Computed values

| Compound | Symmetry | Case | Functional | Remark | Result |
|---|---|---|---|---|---|
| tetragonal Mo1 Ru3 V2 | P4/mmm | (110) facet, 8.2 Å thick film | HSE06 | doubtful: it includes the strain energy of another functional's geometry | surface energy 2.72 J/m² |
| BaSrNi2Si2 | P4mm | - | r²SCAN | without LO-TO splitting | highest zone-center phonon frequency 360 cm⁻¹ |
| orthorhombic Ag5 Al1 Zn6 | Immm | - | r²SCAN | - | colour CIELAB (L*) 89; colour CIELAB (a*) 1; colour CIELAB (b*) 1; colour CIELAB (C*) 2 |
| orthorhombic Pd4 Sn4 Y3 | Immm | - | r²SCAN | - | resistivity times mean free path along worst axis 23.7 ×10⁻¹⁶ Ω m² |
| InGa3N4 (010) (Cm) [wurtzite (11-20)] on a Ga2AsP (001) (P-4m2) [zincblende (100)] substrate | - | - | r²SCAN+rVV10 | - | shortest distance across 1.90 Å |
| orthorhombic Br1 Cl2 Li3 | Imm2 | - | r²SCAN | - | lattice constant a 3.962 Å; lattice constant b 11.89 Å; lattice constant c 5.573 Å; density 2.171 g/cm³; mean distance to the nearest neighbour 2.393 Å; mean distance from Cl to its 4 nearest neighbours 2.377 Å |
| tetragonal Fe4 Pt1 | I4/mmm | (105) facet | r²SCAN | - | work function 4.83 eV |
| trigonal Bi2 Ca1 O6 | P-31m | - | MACE-MPA-0 (machine-learned potential) | - | shear modulus (Hill average) 35.76 GPa; Young's modulus (Hill average) 93.43 GPa; elastic constant C11 180.1 GPa; elastic constant C12 102.0 GPa; elastic constant C13 45.70 GPa; elastic constant C33 77.00 GPa |
| BN0.946P0.054 | P6_3/mmc | random alloy | r²SCAN+rVV10 | The cell didn't keep the structure that is given, since its atoms moved up to 1.3 Å from their sites, the atoms of one kind of site moved 0.44 Å together and it was strained by 11%, so its values are those of a distorted form | formation energy -1.27 eV per atom |
| YRh5/ZnSe (110) Schottky contact | - | - | r²SCAN with HSE06 band edges | this method failed its lab check | electron barrier 0.77 eV; hole barrier 1.52 eV |
| orthorhombic O10 Sr4 Zr3 | Pbca | - | HSE06 | - | calculated least direct gap 5.39 eV; calculated band gap with spin-orbit coupling 5.33 eV; density 5.31 g/cm³; energy above competing phases 3 meV/atom |
| monoclinic In2 Ni2 Sr1 | C2/m | (001) facet, 9.6 Å thick film | HSE06 | doubtful | density of states within about 0.2 eV of the Fermi level 0.607 states/eV per atom |
| Na2PuSe3 | C2/m | - | HSE06 | - | calculated least direct gap 1.45 eV |
| rhombohedral Ce1 Se2 Tl1 | R-3m | - | HSE06 | - | calculated least direct gap 2.23 eV; calculated band gap with spin-orbit coupling 2.15 eV |
| tetragonal Ca2 Ga2 Rh5 Si1 | P4/mbm | - | r²SCAN | - | electrons per atom (filled shells, Rh 4d) 8.5; band centre from the Fermi level (filled shells, Rh 4d) -2.44 eV; electrons per atom (filled shells, Ga 4s) 1.2; band centre from the Fermi level (filled shells, Ga 4s) -7.27 eV; electrons per atom (filled shells, Ga 4p) 2.3; band centre from the Fermi level (filled shells, Ga 4p) -3.35 eV |
| tetragonal Hf1 In2 Ti1 | P4/mmm | - | r²SCAN | - | field gradient Vzz (Hf) 10.5 ×10²¹ V/m²; field gradient's asymmetry (Hf) 0.00; quadrupole coupling size (Hf) 855 MHz; highest NQR line (Hf) 183 MHz; field gradient Vzz (Ti) 2.88 ×10²¹ V/m²; field gradient's asymmetry (Ti) 0.13 |
| Sc3Ni2Zn4 | C2/m | - | r²SCAN | - | interband ε2 (0.5 eV) 92; interband ε2 (0.75 eV) 59; interband ε2 (1 eV) 41; interband ε2 (1.25 eV) 32; interband ε2 (1.5 eV) 24; interband ε2 (2 eV) 16 |
| cubic Cr4 Ga1 Ni1 S8 | F-43m | - | r²SCAN | - | rms displacement along one axis at 298 K (Ni) 0.085 Å; rms displacement along one axis at 298 K (Ga) 0.078 Å; rms displacement along one axis at 298 K (Cr) 0.074 Å; rms displacement along one axis at 298 K (S) 0.076 Å |
| BaNd2In2O7 | P42/mnm | - | r²SCAN | - | quadrupole coupling size (In) 89.6 MHz; highest NQR line (In) 14.7 MHz |
| amorphous GeO2-ZrO2-Nb2O5-SiO2 (34.1 mol% ZrO2, 9.9 mol% Nb2O5 and 7.7 mol% SiO2, balance GeO2) | - | - | r²SCAN+rVV10 | a learned potential made the glass | density 4.385 g/cm³; Young's modulus 82.241 GPa; mean coordination of the cations 5.098; mean bond length 1.936 Å; formation energy -2.595 eV/atom |
| orthorhombic Ag1 Cl3 Cs2 | Pnma | - | r²SCAN+rVV10 | - | mean electron effective mass 0.48 electron masses |
| amorphous Ge21Se35Sn6Te38 | - | - | r²SCAN+rVV10 | a learned potential made the glass | harmonic heat capacity (500 K) 0.249 J/(g K); harmonic heat capacity (600 K) 0.250 J/(g K) |
| orthorhombic In2 La2 Mg1 Zn1 | Cmcm | - | GGA-PBEsol | doubtful: it relaxed to a cell whose proportions differ from the given one's by over 8% | density of states within about 0.4 eV of the Fermi level 0.930 states/eV per atom; shear modulus (Hill average) 22.47 GPa; Young's modulus (Hill average) 58.57 GPa; highest zone-centre vibration of the computed cell 271.4 cm⁻¹; energy relative to the Immm order 13.08 meV/atom; Poisson's ratio (Hill average) 0.303 |
| orthorhombic Ag1 Al6 Zn5 | Cmmm | - | r²SCAN | - | bulk modulus 90 GPa |
| orthorhombic Al4 C1 O4 | Cmc2_1 | electrons | r²SCAN+SOC | - | highest power factor over relaxation time (600 K) 7.2 ×10¹⁰ W/(m K² s); highest power factor over relaxation time (900 K) 13 ×10¹⁰ W/(m K² s) |
| hexagonal Cu2 Sb1 Sn1 | P-6m2 | - | r²SCAN | - | formation energy 0.01 eV per atom |
| cubic Bi4 Se12 Si3 | I-43d | - | r²SCAN | - | volume 29.5 Å³ per atom |
| CuScS2 (11-20) (P3m1)/BN (0001) (P6_3/mmc) heterojunction | - | - | r²SCAN+rVV10 with HSE06 band edges | - | valence offset (film less substrate) 1.80 eV; conduction offset (film less substrate) -1.86 eV |
| amorphous HfO2 | - | Re on Hf's site, mean over sites | r²SCAN | the same calculation in HSE06 failed its lab check; a learned potential made the glass | transition level above valence band (+3/+2) 0.82 eV; transition level above valence band (+2/+1) 1.29 eV; transition level above valence band (+1/0) 2.21 eV; transition level above valence band (0/-1) 2.99 eV |
| Tl2AgU2Te6 | C2/m | - | r²SCAN+rVV10 | - | hole mass (along [101]) 3.2 m_e; hole mass (at 7° from [10−1]) 4.9 m_e; hole mass (along b) 5.1 m_e |
| monoclinic Al5 As7 Ga3 P1 | Pm | neutral As-site vacancy (site 7 of 7), pure-element reservoirs, 32-atom supercell | SevenNet-0+D3(BJ) (machine-learned potential) | - | formation energy 2.92 eV |
| orthorhombic As2 In1 K2 Li1 | Cmce | Sn on the In site | r²SCAN+rVV10 with HSE06 band edges | - | unpaired electrons (charge +1) 0.00; unpaired electrons (charge 0) 1 |